YInO3 (P63cm)
functional: DFT-r2SCAN
unit cell volume: 420.3 Å³
number of atoms in the cell: 30

RbAg2IrBr8 (P-1)
functional: r2SCAN+rVV10
cell volume (12 atoms): 345.4 Å³

Sc$_{2}$S$_{2}$Te (No. 71)
functional: DFT-r2SCAN
unit cell volume: 252.5 Å³
number of atoms in the cell: 10

AuBaH$_{3}$ (No. 127)
functional: DFT-r2SCAN
unit cell volume: 141.7 Å³
number of formula units Z: 2

ordered Ta$_{0.4}$Nb$_{0.6}$N (No. 166)
functional: PET-MAD-S 1.6 (machine-learned potential)
unit-cell volume (hexagonal axes): 324.0 Å³
number of atoms in the cell: 30
volume per atom: 10.80 Å³

Pd$_{2}$Co$_{2}$Fe$_{7}$Mn$_{3}$ (No. 99)
functional: DFT-PBEsol
remark: doubtful: the cells may be in different spin or electronic states, so their differences needn't come from the stated change
volume of the conventional unit cell (Z = 1): 157.0 Å³

MgBaO$_{2}$ (No. 123)
functional: MACE-MPA-0 (machine-learned potential)
cell volume V: 69.09 Å³
number of atoms in the cell: 4

Y2ScGaN4 (C2)
functional: DFT-HSE06
volume of the conventional unit cell: 405.8 Å³
number of atoms in the cell: 32
volume per atom: 12.68 Å³

OF$_{6}$C (No. 8)
functional: r2SCAN+rVV10
unit cell volume (16 atoms): 205.6 Å³

Ga$_{3}$CuLa (No. 107)
functional: DFT (LDA)
volume of the unit cell (Z = 2): 182.1 Å³

AsClHg3I2 (Pm)
functional: DFT-r2SCAN
cell volume V: 235.3 Å³
number of formula units Z: 1
volume per atom: 33.61 Å³

TaLaBa$_{2}$O$_{6}$ (No. 148)
functional: DFT-PBEsol
conventional cell volume (hexagonal axes, Z = 3): 479.4 Å³
volume per atom: 15.98 Å³

V$_{3}$ZrP$_{2}$ (No. 107)
functional: PET-OMat-S (machine-learned potential)
unit cell volume: 170.8 Å³
number of atoms in the cell: 12

TlAlNAs (R3m)
functional: HISS
unit cell volume (hexagonal axes): 447.1 Å³
number of atoms in the cell: 24

C12H16Cl2AuN4O2 (P-1)
functional: rVV10
cell volume: 371.2 Å³
number of atoms in the cell: 37

MoTa$_{2}$C$_{3}$ (No. 12)
functional: PET-OMat-S (machine-learned potential)
unit cell volume (24 atoms): 263.0 Å³

TaZrHf$_{2}$N$_{4}$ (No. 119)
functional: RPBE
volume of the conventional unit cell: 187.4 Å³
number of formula units Z: 2

CaNbO$_{4}$H (No. 29)
functional: DFT-r2SCAN
unit cell volume (28 atoms): 317.2 Å³

FeCo2NiN (P4/mmm)
functional: SevenNet-0 (machine-learned potential)
cell volume V (5 atoms): 51.79 Å³

DyNiSb (F-43m)
functional: BLYP
cell volume V: 270.6 Å³
number of atoms in the cell: 12

Sn3Se3S (P21/m)
functional: DFT-r2SCAN
cell volume V (Z = 2): 427.0 Å³
volume per atom: 30.50 Å³

RuLaBa$_{2}$O$_{6}$ (No. 12)
functional: MACE-MPA-0 (machine-learned potential)
unit cell volume (Z = 2): 322.3 Å³
volume per atom: 16.12 Å³

Gd3In5O12 (Ia-3d)
functional: DFT-r2SCAN
cell volume: 2243 Å³
number of atoms in the cell: 160

Cu2CoScO5 (C2/m)
functional: r2SCAN+U
unit-cell volume (36 atoms): 398.2 Å³